In8Bi in I4/mmm | DFT-r2SCAN | density: 7.61 g/cm³
Sc3WN5 in P1 | DFT-r2SCAN | density: 5.84 g/cm³ | cohesive energy: 6.41 eV/atom
Sc6NiRu2 in Fmmm | DFT-r2SCAN | density: 4.99 g/cm³
In3PtSn8 in Pm-3m | DFT-r2SCAN | density: 7.227 g/cm³ | mean distance to the nearest neighbour: 2.899 Å | lattice constant a: 6.994 Å | mean distance from the In site to its 8 nearest neighbours: 3.099 Å
ZnSnF6 in Fm-3m | DFT-r2SCAN | density: 3.94 g/cm³ | cohesive energy: 3.92 eV/atom
MoP2S in P-1 | DFT-r2SCAN | density: 4.33 g/cm³ | energy above competing phases: 152 meV/atom | cohesive energy: 4.30 eV/atom | states at Fermi level: 0.09 per eV per atom
Ba2WP3 in C2/m | DFT-r2SCAN | density: 5.68 g/cm³ | energy above competing phases: 60 meV/atom | cohesive energy: 4.63 eV/atom
Pb2TiO6 in P42/mnm | r2SCAN+U | density: 8.06 g/cm³ | energy above competing phases: 41 meV/atom